First-principles data

Calculations on ordered Sn0.375Si0.125Ge0.5 [No. 156] with PBEsol yield a lattice constant a of 4.219 Å and a lattice parameter c of 13.85 Å.